First-principles data

Within rVV10, In₄Se₃S (No. 160) (under uniaxial strain of -0.5% in the [112̄0] direction) is found to have a minimum optical phonon frequency ω_min at the Γ point (imaginary modes negative) of 19.51 cm^-1.
Fe₂LaC₂ (No. 139) (+3% (001) biaxial strain) was studied in HSE06, where its minimum optical phonon frequency ω_min at the Γ point (imaginary modes negative) equals 107.7 cm^-1.
Within PBEsol, GeSnO₄ (No. 47) is found to have a minimum optical phonon frequency ω_min at the Γ point (imaginary modes negative) of 89.79 cm^-1, an orientation-averaged phonon thermal conductivity at room temperature of 14.39 W/(m·K) and a κl,avg (300 K, no isotope scattering) of 14.78 W/(m·K).
Within r2SCAN, CaPb₃Te₄ (No. 65) is found to have a minimum optical phonon frequency ω_min at the Γ point (imaginary modes negative) of 25.96 cm^-1.